Simulation summary

Formula & Space group & Theory & Mean imaginary part of the interband dielectric function from 800 to 2500 nm \\
\hline
Ca2NiC2 & C2/c & r2SCAN meta-GGA & 9.0 \\